Q: What does r2SCAN give for HgLi₉ in P4/mmm, no. 123?
A: The solar absorptance of a flat surface is 8 %, the quasi-static Q_LSPR (−ε1/ε2) at 555 nm is 6.47, the R(555 nm) is 92 %, the daylight transmittance at a film thickness of 10 nm is 63 %, the polarization contrast in reflectance at 555 nm is 1 points and the ratio of the second-largest to the largest principal plasma energy is 1.

Q: What does r2SCAN give for Tc₃UC in Pm-3m, no. 221?
A: The solar absorptance of a flat surface is 38 %, the quasi-static Q_LSPR (−ε1/ε2) at 633 nm is 0.00, the R(633 nm) is 61 %, the daylight transmittance at a film thickness of 10 nm is 11 %, the polarization contrast in reflectance at 633 nm is 0 points and the ratio of the second-largest to the largest principal plasma energy is 1.

Task: estimate the r2SCAN result for Ga₂InAu₂ in P6₃/mmc, no. 194.
Answer: solar absorptance of a flat surface 27 %, quasi-static Q_LSPR (−ε1/ε2) at 250 nm 0.91, R(250 nm) 53 %, daylight transmittance at a film thickness of 10 nm 12 % and polarization contrast in reflectance at 250 nm 15 points

Task: estimate the r2SCAN result for KCdTl in Imma.
Answer: solar absorptance of a flat surface 22 %, quasi-static Q_LSPR (−ε1/ε2) at 800 nm 2.18, R(800 nm) 84 %, daylight transmittance at a film thickness of 10 nm 47 %, polarization contrast in reflectance at 800 nm 18 points and ratio of the second-largest to the largest principal plasma energy 0.80

Q: What does r2SCAN give for L21 GaPd₂Sc?
A: The solar absorptance of a flat surface is 40 %, the quasi-static Q_LSPR (−ε1/ε2) at 633 nm is 0.81, the R(633 nm) is 58 %, the daylight transmittance at a film thickness of 10 nm is 55 %, the polarization contrast in reflectance at 633 nm is 0 points and the ratio of the second-largest to the largest principal plasma energy is 1.

Task: estimate the r2SCAN result for Sn₄AgAs₄P in R-3m, no. 166.
Answer: solar absorptance of a flat surface 32 %, quasi-static Q_LSPR (−ε1/ε2) at 633 nm 0.15, R(633 nm) 66 %, daylight transmittance at a film thickness of 10 nm 10 %, polarization contrast in reflectance at 633 nm 6 points and ⟨ε2^inter⟩ (λ = 800–2500 nm) 29.1

Task: estimate the r2SCAN+rVV10 result for In₂Ca₄N in Cmmm, no. 65.
Answer: solar absorptance of a flat surface 56 %, quasi-static Q_LSPR (−ε1/ε2) at 633 nm 0.00, R(633 nm) 47 %, daylight transmittance at a film thickness of 10 nm 27 %, polarization contrast in reflectance at 633 nm 28 points and ratio of the second-largest to the largest principal plasma energy 0.59

Task: estimate the r2SCAN result for Pd6Tl2B in Fm-3m.
Answer: solar absorptance of a flat surface 37 %, quasi-static Q_LSPR (−ε1/ε2) at 633 nm 0.69, R(633 nm) 69 % and daylight transmittance at a film thickness of 10 nm 28 %

Q: What does r2SCAN+rVV10 give for Hg₂AuSc₃N₂ in P-3m1, no. 164?
A: The solar absorptance of a flat surface is 44 %, the quasi-static Q_LSPR (−ε1/ε2) at 633 nm is 0.00, the R(633 nm) is 54 % and the polarization contrast in reflectance at 633 nm is 5 points.

Q: What does r2SCAN give for Ga₂Pt₂MgGe in P-4m2, no. 115?
A: The solar absorptance of a flat surface is 27 %, the quasi-static Q_LSPR (−ε1/ε2) at 532 nm is 0.90, the R(532 nm) is 61 %, the daylight transmittance at a film thickness of 10 nm is 45 %, the polarization contrast in reflectance at 532 nm is 13 points and the ratio of the second-largest to the largest principal plasma energy is 1.

Q: What does r2SCAN give for Ga₅AgMg₂Li₂ in P4₂/m, no. 84?
A: The solar absorptance of a flat surface is 17 %, the quasi-static Q_LSPR (−ε1/ε2) at 300 nm is 2.07, the R(300 nm) is 77 %, the daylight transmittance at a film thickness of 10 nm is 14 %, the polarization contrast in reflectance at 300 nm is 2 points and the ratio of the second-largest to the largest principal plasma energy is 0.98.

Q: What does r2SCAN give for PdLiSb in F-43m, no. 216?
A: The solar absorptance of a flat surface is 19 %, the quasi-static Q_LSPR (−ε1/ε2) at 633 nm is 5.42, the R(633 nm) is 91 %, the daylight transmittance at a film thickness of 10 nm is 69 %, the polarization contrast in reflectance at 633 nm is 0 points and the ratio of the second-largest to the largest principal plasma energy is 1.